DFT results

NdPuZn2Sb2O2 (P4mm, tetragonal) by HSE06 hybrid DFT (remark: 4f levels left out) → calculated bandgap 0.7 eV
K2Y2USe6 (C2/m, monoclinic) by HSE06 hybrid DFT → calculated bandgap 2.5 eV
Hf2V4AsP (Amm2, orthorhombic), (1,1) superlattice by PBEsol+DMFT → calculated bandgap 0.0 eV
Rb2NaMnF6 (I4/mmm, tetragonal) by PBEsol+DMFT → calculated bandgap 3.1 eV